Computed values

Mg₂Ag₃Sn₂ (Immm) by r²SCAN → shear modulus 19.1 GPa, Young's modulus 52.1 GPa, Poisson ratio 0.37, density 6.81 g/cm³, hydrostatic bulk modulus 64.5 GPa, universal anisotropy index 0.97
Zr₃NiO (Cmcm) by PBEsol → shear modulus 75 GPa, Young's modulus 196 GPa
Nb₃V₂Mo₃ (Immm) by r²SCAN → shear modulus 75.0 GPa, Young's modulus 201 GPa, Poisson ratio 0.34, density 8.74 g/cm³, hydrostatic bulk modulus 212 GPa, universal anisotropy index 0.66
Ti11Co4Ga9 (Cmmm) by r²SCAN → shear modulus 68 GPa, Young's modulus 175 GPa
Nb₃SBr₇ (P3m1) by r2SCAN+rVV10 → shear modulus 20.1 GPa, Young's modulus 50.2 GPa, Poisson ratio 0.25, density 5.22 g/cm³, hydrostatic bulk modulus 28.3 GPa, universal anisotropy index 3.4
MgAl₂Cl₈ (C2/c) by r2SCAN+rVV10 → shear modulus 6.8 GPa, Young's modulus 17.2 GPa, Poisson ratio 0.26, density 2.16 g/cm³, hydrostatic bulk modulus 10.6 GPa, universal anisotropy index 2.3
C₆H₁₆Cl₂N₂Pd (Cc) by r2SCAN+rVV10 → shear modulus 6.7 GPa, Young's modulus 17.4 GPa, Poisson ratio 0.29, density 1.96 g/cm³, hydrostatic bulk modulus 13.8 GPa, universal anisotropy index 1.4
Ti₅NbC₃ (C2/m) by PBEsol → shear modulus 67 GPa, Young's modulus 175 GPa
HfCoZn (Cmcm) by r²SCAN → shear modulus 77 GPa, Young's modulus 199 GPa
MoPt₂GeSi₂ (Pmc2₁) by r²SCAN → shear modulus 96.0 GPa, Young's modulus 247 GPa, Poisson ratio 0.29, density 11.2 g/cm³, hydrostatic bulk modulus 195 GPa, universal anisotropy index 0.21
Ca₃La₃In₂ (R3̄m) by r²SCAN → shear modulus 23 GPa, Young's modulus 57 GPa
Y2ScAlO (P4/mmm) by r²SCAN → shear modulus 59.5 GPa, Young's modulus 147 GPa, Poisson ratio 0.24, density 4.49 g/cm³, hydrostatic bulk modulus 93.3 GPa, universal anisotropy index 0.17
Ti2V4Al3 (C2/m) by r²SCAN → shear modulus 67.5 GPa, Young's modulus 170 GPa, Poisson ratio 0.26, density 4.61 g/cm³, hydrostatic bulk modulus 120 GPa, universal anisotropy index 1.8
ZnMnO₂ (Pna2₁) by r2SCAN+U → shear modulus 32.0 GPa, Young's modulus 89.0 GPa, Poisson ratio 0.39, density 5.03 g/cm³, hydrostatic bulk modulus 134 GPa, universal anisotropy index 0.06
HgTe4 (P3121) by r2SCAN+rVV10 → shear modulus 16 GPa, Young's modulus 38 GPa
YSc₂S₃ (P3̄m1) by r²SCAN → shear modulus 55.3 GPa, Young's modulus 141 GPa, Poisson ratio 0.27, density 4.05 g/cm³, hydrostatic bulk modulus 104 GPa, universal anisotropy index 1.8
La₂Co₅Si₄ (Fmmm) by r²SCAN → shear modulus 68.1 GPa, Young's modulus 173 GPa, Poisson ratio 0.27, density 6.60 g/cm³, hydrostatic bulk modulus 124 GPa, universal anisotropy index 0.69
ZnC (P3̄m1) by r2SCAN+rVV10 → shear modulus 57.8 GPa, Young's modulus 143 GPa, Poisson ratio 0.23, density 5.05 g/cm³, hydrostatic bulk modulus 31.9 GPa, universal anisotropy index 69
Ho₅ZnIn₄ (P4/mmm) by r²SCAN → shear modulus 34 GPa, Young's modulus 86 GPa
Zr₂Si₂TeSe (P4mm) by r²SCAN → shear modulus 47 GPa, Young's modulus 109 GPa
La₄SbAs₂P (P2/m) by r2SCAN+rVV10 → shear modulus 41.9 GPa, Young's modulus 104 GPa, Poisson ratio 0.25, density 5.87 g/cm³, hydrostatic bulk modulus 68.6 GPa, universal anisotropy index 0.89
Zr₅Ti (Amm2) by r²SCAN → shear modulus 41.3 GPa, Young's modulus 108 GPa, Poisson ratio 0.31, density 6.20 g/cm³, hydrostatic bulk modulus 97.0 GPa, universal anisotropy index 0.14
AuSc6S4 (Cmcm) by r²SCAN → shear modulus 53.8 GPa, Young's modulus 137 GPa, Poisson ratio 0.27, density 4.75 g/cm³, hydrostatic bulk modulus 99.8 GPa, universal anisotropy index 0.41
BaAgZnF₆ (C2) by r²SCAN → shear modulus 11.4 GPa, Young's modulus 32.0 GPa, Poisson ratio 0.40, density 4.66 g/cm³, hydrostatic bulk modulus 54.8 GPa, universal anisotropy index 11